Calculated properties

Calculations on Cu6InO8 (Fm-3m) with DFT (r2SCAN) yield a centroid of the phonon DOS of 344 cm^-1, a Debye characteristic temperature from the first moment of the phonon spectrum of 660 K, a largest gap in the vibrational density of states (VDOS) of 0 cm^-1, a zero-point energy of 64.0 meV/atom and a specific heat capacity at constant volume c$_{V}$ (T = 298 K) of 0.467 J g⁻¹ K⁻¹.
Calculations on holes in NO$_{3}$Sr$_{2}$Ta (Cmcm, No. 63) with r2SCAN+SOC yield a thermoelectric power at room temperature and a carrier density of 1e+18 cm⁻³ of 531 μV K⁻¹, a thermoelectric power at room temperature and a carrier density of 1e+19 cm⁻³ of 333 μV K⁻¹, a thermoelectric power at room temperature and a carrier density of 1e+20 cm⁻³ of 138 μV K⁻¹ and a thermoelectric power at room temperature and a carrier density of 1e+21 cm⁻³ of 20 μV K⁻¹.
With DFT (r2SCAN), we obtain for La2VIr3P4 (P-4m2) an absolute local spin moment on V including SOC of 1.87 Bohr magnetons.
Calculations on Li vacancy in Li2Mg2(SO4)3 (Pbcn) with r2SCAN with HSE06 band edges (remark: further charges may be stable) yield a photoluminescence linewidth at room temperature for recombination of a conduction-band electron with the defect in charge state 0 of 0.88 eV.
Calculations on a Ga dopant on a Hf site adjacent to a Ti dopant on a Hf site in ordered Hf$_{0.5}$Zr$_{0.5}$O$_{2}$ (Pc, No. 7) (long-range-ordered alloy) with hybrid DFT (HSE06) (remark: some electrons of Ga_Hf–Ti_Hf(-4) may be the host's own; the host may rearrange around Ga_Hf–Ti_Hf(-4)) yield a magnetic moment (q = -4) of 1 Bohr magnetons.
With DFT (r2SCAN), we obtain for Ni$_{3}$Si$_{2}$Y$_{2}$ (C2/m, No. 12) (remark: metallic, and in good metals electrons carry most of the heat) a Pugh's ductility index (B/G) of 2.09, a P-wave velocity V$_{P}$ of 5.67 km/s, a S-wave velocity V$_{S}$ of 3.06 km/s, an average sound velocity of 3.42 km/s, a characteristic Debye temperature Θ of 403 K and a minimum lattice thermal conductivity κ$_{min}$ of 1.0 W m⁻¹ K⁻¹.
Calculations on BeHg$_{3}$S$_{2}$Se$_{2}$ (Fmm2, No. 42) (+2% (001) biaxial strain, out-of-plane dimension fixed) with TM yield a theoretical VBM–CBM gap of 0.39 eV.
Calculations on Mn4Ni15Ga (P4/mmm) with DFT (r2SCAN) yield a 3d-projected local density of states at the Fermi level per eV per manganese atom of 0.20, a 3d-projected local density of states at the Fermi level per eV per nickel atom of 0.44, a 4s-projected local density of states at the Fermi level per eV per gallium atom of 0.066 and a 4p-projected local density of states at the Fermi level per eV per gallium atom of 0.18.
With r2SCAN+rVV10, we obtain for the ordered Mg$_{0.75}$Hg$_{0.25}$Se (010) surface (Pmn2$_{1}$, No. 31) (outermost layer MgHgSe$_{2}$, subsurface Mg$_{2}$Se$_{2}$) an outward shift δz of outer Se atoms with respect to mid-slab of 0.20 angstrom, an outward shift δz of outer Mg atoms with respect to mid-slab of -0.55 angstrom and an outward shift δz of outer Hg atoms with respect to mid-slab of -0.63 angstrom.
With DFT (r2SCAN), we obtain for BaSi6ON8 (Imm2) a minimum Si–O interatomic distance of 1.61 angstrom, a minimum Si–N interatomic distance of 1.67 angstrom and a minimum Ba–N interatomic distance of 2.81 angstrom.
With r2SCAN+SOC, we obtain for holes in AsSbSe$_{3}$ (P2$_{1}$/m, No. 11) (remark: The undoped crystal's own electrons and holes change the coefficient by 10 μV/K or more up to 10¹⁹ per cm³ at 600 K and up to 10²⁰ at 900 K, and the second set's often at heavier doping and lower temperature too. Those values, of which some even have their sign reversed, hang on the gap, and on giving electrons and holes the same relaxation time. r2SCAN usually makes a gap too narrow. HSE06 gives these bands a gap of 0.54 eV) a thermoelectric power at 600 K and a carrier density of 1e+18 cm⁻³ of -9 μV K⁻¹, a thermoelectric power at 600 K and a carrier density of 1e+19 cm⁻³ of 308 μV K⁻¹, a thermoelectric power at 600 K and a carrier density of 1e+20 cm⁻³ of 274 μV K⁻¹ and a thermoelectric power at 600 K and a carrier density of 1e+21 cm⁻³ of 98 μV K⁻¹.
With DFT (r2SCAN), we obtain for an In dopant on a Bi site (11-fold site) in a sheet of BiCu (sublattice concentration 1/16) a near-Fermi-level density of states (DOS, window half-width ≈ 0.4 eV) of 0.315 states/eV per atom.
With r2SCAN+rVV10, we obtain for BaLa$_{2}$Se$_{4}$ (I-42d, No. 122) (at 600 kelvin) a 50% quantile of the κ$_{L}$-weighted phonon frequency distribution of 43 cm^-1 and a 90% quantile of the κ$_{L}$-weighted phonon frequency distribution of 124 cm^-1.
With r2SCAN+rVV10, we obtain for the tetragonal TeO$_{2}$(101)/SiO$_{2}$(101) [I-42d] interface a shortest distance across the interface of 1.64 angstrom.
With DFT (r2SCAN), we obtain for Li$_{2}$NpO$_{6}$Zr (R3, No. 146) a net magnetization of 0.00 μB/atom.
Calculations on IrSn$_{2}$Y$_{3}$ (Pnma, No. 62) with hybrid DFT (HSE06) yield a theoretical VBM–CBM gap of 0.00 eV.